* gadolinium vanadate (GdVO4) (space group No. 141), (100) slab: DFT-r2SCAN surface ionisation energy 7.52 eV
* PdAs2F12 (space group No. 2): r2SCAN+rVV10 energy barrier for interlayer sliding 6.33 meV/Å², energy barrier for interlayer sliding at the more resistant gap if two exist 6.33 meV/Å²
* HfAl2Sr3O8 (space group No. 164): DFT-r2SCAN average electron effective mass 0.47 m_e
* SrBaGeAs2 (space group No. 4), under biaxial strain of -0.75% in the (001) plane: MACE-MPA-0 (machine-learned potential) ΔE vs. the undeformed cell 0.813 meV per atom, mean in-plane normal stress in the tension-positive convention -0.578 GPa